Simulation summary

With r²SCAN+rVV10, we obtain for HfZr2Se6 (P-3m1) (at 300 K) a median phonon MFP for thermal transport of 56 nm, a median group speed of heat-conducting phonon modes of 2.4 km s⁻¹ and a thermal-conductivity-weighted median phonon lifetime of 18 ps. Calculations on orthorhombic Sr2ZnBiSb (No. 36) (at 600 kelvin) with r²SCAN+rVV10 yield a median phonon MFP for thermal transport of 8.2 nm, a median group speed of heat-conducting phonon modes of 1.5 km s⁻¹ and a thermal-conductivity-weighted median phonon lifetime of 5.0 ps. With r²SCAN+rVV10, we obtain for spinel CaY2S4 (at 300 kelvin) a median phonon MFP for thermal transport of 62 nm, a median group speed of heat-conducting phonon modes of 2.5 km s⁻¹ and a thermal-conductivity-weighted median phonon lifetime of 20 ps. With r²SCAN+rVV10, we obtain for AuS (C2/m) (at 300 K) a median phonon MFP for thermal transport of 50 nm, a median group speed of heat-conducting phonon modes of 1.7 km s⁻¹ and a thermal-conductivity-weighted median phonon lifetime of 29 ps. Calculations on trigonal ordered CdTe0.8Se0.2 (No. 156) (at 300 kelvin) with r²SCAN+rVV10 yield a median phonon MFP for thermal transport of 77 nm, a median group speed of heat-conducting phonon modes of 1.4 km s⁻¹ and a thermal-conductivity-weighted median phonon lifetime of 56 ps. Calculations on orthorhombic Co2FeO4 (iron cobaltite) (No. 74) (at 600 kelvin) with r²SCAN+U yield a median phonon MFP for thermal transport of 73 nm, a median group speed of heat-conducting phonon modes of 3.7 km s⁻¹ and a thermal-conductivity-weighted median phonon lifetime of 16 ps. With r²SCAN+rVV10, we obtain for Ca5Te4Se (Immm) (at 600 K) a median phonon MFP for thermal transport of 25 nm, a median group speed of heat-conducting phonon modes of 2.1 km s⁻¹ and a thermal-conductivity-weighted median phonon lifetime of 11 ps. With r²SCAN+U, we obtain for monoclinic Ca2NiTeO6 (No. 14) (at 600 kelvin) a median phonon MFP for thermal transport of 14 nm, a median group speed of heat-conducting phonon modes of 3.5 km s⁻¹ and a thermal-conductivity-weighted median phonon lifetime of 3.3 ps. With r²SCAN+rVV10, we obtain for hexagonal WMo3Te4S4 (No. 187) (at 300 kelvin) a median phonon MFP for thermal transport of 170 nm, a median group speed of heat-conducting phonon modes of 2.7 km s⁻¹ and a thermal-conductivity-weighted median phonon lifetime of 45 ps. With r2SCAN, we obtain for Ge3N4 (P31c) (at 600 K) a median phonon MFP for thermal transport of 130 nm, a median group speed of heat-conducting phonon modes of 3.9 km s⁻¹ and a thermal-conductivity-weighted median phonon lifetime of 27 ps. With r2SCAN, we obtain for orthorhombic LaYS3 (lanthanum yttrium sulfide) (No. 62) (at 600 kelvin) a median phonon MFP for thermal transport of 9.3 nm, a median group speed of heat-conducting phonon modes of 2.7 km s⁻¹ and a thermal-conductivity-weighted median phonon lifetime of 3.3 ps. With r²SCAN+rVV10, we obtain for ZnMnGa4Se8 (P-4) (at 600 K) a median phonon MFP for thermal transport of 48 nm, a median group speed of heat-conducting phonon modes of 2.1 km s⁻¹ and a thermal-conductivity-weighted median phonon lifetime of 20 ps. With r²SCAN+U, we obtain for monoclinic MnCrF4 (No. 14) (at 300 kelvin) a median phonon MFP for thermal transport of 9.3 nm, a median group speed of heat-conducting phonon modes of 2.5 km s⁻¹ and a thermal-conductivity-weighted median phonon lifetime of 3.2 ps. Calculations on cubic VRh3 (No. 221) (at 300 kelvin) with r2SCAN yield a median phonon MFP for thermal transport of 16 nm, a median group speed of heat-conducting phonon modes of 2.3 km s⁻¹ and a thermal-conductivity-weighted median phonon lifetime of 6.9 ps. Calculations on tetragonal HfTi2Ni4Sb4 (No. 121) (at 300 kelvin) with r2SCAN yield a median phonon MFP for thermal transport of 92 nm, a median group speed of heat-conducting phonon modes of 2.7 km s⁻¹ and a thermal-conductivity-weighted median phonon lifetime of 28 ps. Calculations on triclinic NaGdCl4 (No. 2) (at 300 kelvin) with r²SCAN+rVV10 yield a median phonon MFP for thermal transport of 9.3 nm, a median group speed of heat-conducting phonon modes of 1.7 km s⁻¹ and a thermal-conductivity-weighted median phonon lifetime of 4.8 ps. Calculations on tetragonal CsZn4P3 (No. 123) (at 300 kelvin) with r2SCAN yield a median phonon MFP for thermal transport of 13 nm, a median group speed of heat-conducting phonon modes of 2.0 km s⁻¹ and a thermal-conductivity-weighted median phonon lifetime of 8.8 ps. With r²SCAN+rVV10, we obtain for tetragonal CuMn2InSe4 (No. 121) (at 300 kelvin) a median phonon MFP for thermal transport of 100 nm, a median group speed of heat-conducting phonon modes of 1.9 km s⁻¹ and a thermal-conductivity-weighted median phonon lifetime of 49 ps. Calculations on CaGe2O5 (P-1) (at 300 K) with r2SCAN yield a median phonon MFP for thermal transport of 29 nm, a median group speed of heat-conducting phonon modes of 3.8 km s⁻¹ and a thermal-conductivity-weighted median phonon lifetime of 6.9 ps. With r²SCAN+rVV10, we obtain for trigonal BaMg2Bi2 (No. 164) (at 600 kelvin) a median phonon MFP for thermal transport of 19 nm, a median group speed of heat-conducting phonon modes of 1.5 km s⁻¹ and a thermal-conductivity-weighted median phonon lifetime of 14 ps. With r2SCAN, we obtain for Sr3ErRhO6 (R-3c) (at 300 K) a median phonon MFP for thermal transport of 30 nm, a median group speed of heat-conducting phonon modes of 2.9 km s⁻¹ and a thermal-conductivity-weighted median phonon lifetime of 8.5 ps. Calculations on triclinic BaGa2GeS6 (BGGS) (No. 1) (at 300 kelvin) with r2SCAN yield a median phonon MFP for thermal transport of 18 nm, a median group speed of heat-conducting phonon modes of 1.9 km s⁻¹ and a thermal-conductivity-weighted median phonon lifetime of 7.2 ps. Calculations on PdSiS3 (C2/m) (at 600 K) with r²SCAN+rVV10 yield a median phonon MFP for thermal transport of 27 nm, a median group speed of heat-conducting phonon modes of 3.0 km s⁻¹ and a thermal-conductivity-weighted median phonon lifetime of 8.0 ps. With r²SCAN+U, we obtain for corundum-type Co4Nb2O9 (at 600 kelvin) a median phonon MFP for thermal transport of 14 nm, a median group speed of heat-conducting phonon modes of 3.1 km s⁻¹ and a thermal-conductivity-weighted median phonon lifetime of 3.3 ps.